{"formula": "TaZrGe2Sb2", "sg": "No. 99", "xc": "r²SCAN", "partial DOS of Zr 4d states at EF per eV and Zr atom": 0.52, "partial DOS of Ta 5d states at EF per eV and Ta atom": 0.47, "partial DOS of Ge 4s states at EF per eV and Ge atom": 0.013, "partial DOS of Ge 4p states at EF per eV and Ge atom": 0.10, "partial DOS of Sb 5s states at EF per eV and Sb atom": 0.012, "partial DOS of Sb 5p states at EF per eV and Sb atom": 0.15}
{"formula": "Hf2Ba5N6", "sg": "No. 2", "xc": "r²SCAN", "average Bader charge of Ba [e]": 1.34, "average Bader charge of Hf [e]": 2.15, "average Bader charge of N [e]": -1.83}
{"formula": "amorphous Si46H27C14N13 at 2.032 g/cm³", "xc": "r²SCAN+rVV10", "remark": "a learned potential made the glass", "average Born effective charge of C [e]": -2.47, "average Born effective charge of H [e]": -0.47, "average Born effective charge of N [e]": -2.70, "average Born effective charge of Si [e]": 1.79}
{"formula": "ε-Bi2O3", "sg": "No. 56", "case": "Mg replacing Bi", "xc": "HSE", "trap level Et − Ev (+1/-1) [eV]": 0.71, "trap depth Ec − Et (+1/-1) [eV]": 2.56}
{"formula": "In3Na2KI6", "sg": "No. 12", "xc": "r²SCAN+rVV10", "atomic volume [Å^3/atom]": 38.9}
{"formula": "AlLiRbF5", "sg": "No. 15", "xc": "r²SCAN+rVV10", "atomic volume [Å^3/atom]": 12.9}
{"formula": "pyrite-type OsSe2", "xc": "r²SCAN", "pressure derivative of the highest mode frequency [cm-1/GPa]": 2.5, "−∂ln ν/∂ln V for the topmost phonon mode": 1.55, "minimum phonon Gruneisen parameter with a low-frequency cutoff of 50 cm-1": 1.07, "bulk modulus [GPa]": 171}
{"formula": "GaSe", "sg": "P-6m2", "xc": "r²SCAN+rVV10 and r²SCAN", "remark": "signs depend on the cell's orientation", "piezo coefficient d22 [pC/N]": 2.0}
{"formula": "Cs3RbAg2P2", "sg": "Pm", "xc": "r²SCAN+rVV10", "calculated minimum direct band gap [eV]": 1.20}
{"formula": "CeBaK2Se4", "sg": "No. 10", "xc": "r²SCAN+rVV10", "formation energy relative to the convex hull [meV/atom]": 32, "cohesion energy [eV/atom]": 4.28, "crystallographic density Dx [g/cm3]": 4.26}
{"formula": "In4Au3AgSr2", "sg": "No. 115", "xc": "r²SCAN", "silver 4d occupation number per atom": 9.8, "band center ε_4d − EF of occupied Ag states [eV]": -5.07, "gold 5d occupation number per atom": 9.6, "band center ε_5d − EF of occupied Au states [eV]": -4.83, "indium 5s occupation number per atom": 1.4, "band center ε_5s − EF of occupied In states [eV]": -5.58}
{"formula": "VRb2OF4", "sg": "No. 33", "xc": "r²SCAN+U", "saturation magnetic polarisation Js [T]": 0.089}
{"formula": "α-PbO2-type SnO2", "sg": "No. 60", "case": "hole carriers", "xc": "r²SCAN with spin–orbit coupling", "maximum power factor divided by relaxation time at 300 K [×10¹⁰ W/(m K² s)]": 34, "maximum power factor divided by relaxation time at 600 K [×10¹⁰ W/(m K² s)]": 48, "maximum power factor divided by relaxation time at 900 K [×10¹⁰ W/(m K² s)]": 50}
{"formula": "CsPCl4", "sg": "No. 12", "xc": "HSE", "calculated single-layer band gap [eV]": 4.69}
{"formula": "Mo4W3", "sg": "No. 139", "xc": "GGA-PBEsol", "modulus of rigidity (Hill average) [GPa]": 136.9, "Hill Young's modulus EH [GPa]": 356.2, "elastic tensor component C11 [GPa]": 509.2, "elastic tensor component C12 [GPa]": 194.8, "elastic tensor component C13 [GPa]": 189.2, "elastic tensor component C33 [GPa]": 517.3}
{"formula": "K5Se3", "sg": "No. 87", "xc": "r²SCAN+rVV10", "formation energy relative to the convex hull [meV/atom]": 0.0, "cohesion energy [eV/atom]": 2.85, "crystallographic density Dx [g/cm3]": 2.92}
{"formula": "InAlS2", "sg": "Cm", "xc": "GGA-PBEsol", "shear sound speed (polycrystalline) [km/s]": 2.107, "elastic Debye temperature θD [K]": 243.0}
{"formula": "trigonal SrZn2As2(0001) on cubic GaAs(111)B, coincidence cell 2", "xc": "r²SCAN+rVV10 with HSE06 band edges", "band offset VBM(SrZn2As2) − VBM(GaAs) [eV]": 0.658, "band offset CBM(SrZn2As2) − CBM(GaAs) [eV]": 0.440}
{"formula": "chalcopyrite GaAgS2", "xc": "r²SCAN", "remark": "signs depend on the cell's orientation", "piezo coefficient d14 [pC/N]": 13.2, "piezo coefficient d36 [pC/N]": 3.6}
{"formula": "YKSiS4", "sg": "No. 4", "case": "for T = 300 K", "xc": "r²SCAN", "median speed of heat-carrying phonons along the highest-κ direction [km/s]": 2.0, "median lifetime of phonons carrying heat along the best-conducting direction [ps]": 5.0}
{"formula": "Nb2CTeSe", "sg": "No. 156", "xc": "r²SCAN+rVV10", "band center ε_5p − EF of occupied Te states [eV]": -3.34, "selenium 4p occupation number per atom": 4.3, "band center ε_4p − EF of occupied Se states [eV]": -3.27}
{"formula": "VCa6O8", "sg": "No. 225", "xc": "GGA-PBEsol", "atomic volume [Å^3/atom]": 13.5}
{"formula": "RhCoTiSi", "sg": "No. 216", "xc": "r²SCAN", "Drude plasma frequency [eV]": 0.82, "Fermi velocity vF (rms) [×10⁵ m/s]": 1.69, "ρλ [×10⁻¹⁶ Ω m²]": 133, "transport spin polarisation [%]": 100}
{"formula": "InNi3Ge2", "sg": "No. 191", "xc": "r²SCAN", "Vzz at the Ni nucleus [×10²¹ V/m²]": 3.11, "(Vxx − Vyy)/Vzz at the Ni site": 0.15, "magnitude of the Ni quadrupole coupling constant [MHz]": 12.2, "highest nuclear quadrupole resonance frequency of nickel [MHz]": 6.11, "Vzz at the In nucleus [×10²¹ V/m²]": 38.8, "(Vxx − Vyy)/Vzz at the In site": 0.00}